First-principles data

Q: What does r²SCAN give for type-I clathrate Si (Pm-3n) (at 600 K)?
A: The phonon frequency below which 50% of the heat is carried is 69 cm-1 and the phonon frequency below which 90% of the heat is carried is 127 cm-1.

Q: What does r2SCAN+rVV10 give for Ta2PdSe2S4 (C2/m) (at 300 K)?
A: The phonon frequency below which 50% of the heat is carried is 47 cm-1 and the phonon frequency below which 90% of the heat is carried is 124 cm-1.

Task: estimate the r²SCAN result for europium iridium phosphide (EuIr2P2) (P3_221) (calculated at 600 K).
Answer: phonon frequency below which 50% of the heat is carried 46 cm-1 and phonon frequency below which 90% of the heat is carried 99 cm-1

Q: What does r²SCAN give for tungsten germanide (W5Ge3) (I4/mcm) (calculated at 600 K)?
A: The phonon frequency below which 50% of the heat is carried is 59 cm-1 and the phonon frequency below which 90% of the heat is carried is 208 cm-1.

Task: estimate the r²SCAN result for zinc diselenite (Pbcn) (calculated at 600 K).
Answer: phonon frequency below which 50% of the heat is carried 47 cm-1 and phonon frequency below which 90% of the heat is carried 217 cm-1

Q: What does r²SCAN give for MgS2O7 (P-1) (at 300 K)?
A: The phonon frequency below which 50% of the heat is carried is 61 cm-1.

Q: What does r²SCAN give for strontium bismuth oxide (Sr2Bi2O5) (P2_1/c) (calculated at 300 K)?
A: The phonon frequency below which 50% of the heat is carried is 36 cm-1 and the phonon frequency below which 90% of the heat is carried is 221 cm-1.

Task: estimate the r²SCAN result for Ni3Sn (P63/mmc) (at 600 K).
Answer: phonon frequency below which 50% of the heat is carried 86 cm-1 and phonon frequency below which 90% of the heat is carried 196 cm-1

Task: estimate the r2SCAN+U result for manganese vanadium oxide (MnV4O12) (C2) (calculated at 300 K).
Answer: phonon frequency below which 50% of the heat is carried 54 cm-1 and phonon frequency below which 90% of the heat is carried 351 cm-1

Q: What does r2SCAN+U give for MgNiO2 (R-3m) (at 600 K)?
A: The phonon frequency below which 50% of the heat is carried is 130 cm-1 and the phonon frequency below which 90% of the heat is carried is 365 cm-1.

Q: What does r²SCAN give for praseodymium scandium borate (C2/c) (calculated at 300 K)?
A: The phonon frequency below which 50% of the heat is carried is 90 cm-1 and the phonon frequency below which 90% of the heat is carried is 266 cm-1.

Q: What does r²SCAN give for sodium zinc platinum oxide (Na2ZnPt2O6) (C2/m) (calculated at 600 K)?
A: The phonon frequency below which 50% of the heat is carried is 70 cm-1 and the phonon frequency below which 90% of the heat is carried is 176 cm-1.

Q: What does r²SCAN give for CaMgIn2 (Fm-3m) (at 300 K)?
A: The phonon frequency below which 50% of the heat is carried is 47 cm-1 and the phonon frequency below which 90% of the heat is carried is 85 cm-1.

Q: What does r2SCAN+rVV10 give for Mg2HgCdSe4 (I-42m) (at 300 K)?
A: The phonon frequency below which 50% of the heat is carried is 28 cm-1 and the phonon frequency below which 90% of the heat is carried is 96 cm-1.

Task: estimate the r2SCAN+rVV10 result for β-GeS2 (P21/c) (at 300 K).
Answer: phonon frequency below which 50% of the heat is carried 31 cm-1 and phonon frequency below which 90% of the heat is carried 197 cm-1

Q: What does r²SCAN give for F6 O1 Sr4 (P4_2/nmc) (calculated at 600 K)?
A: The phonon frequency below which 50% of the heat is carried is 53 cm-1 and the phonon frequency below which 90% of the heat is carried is 128 cm-1.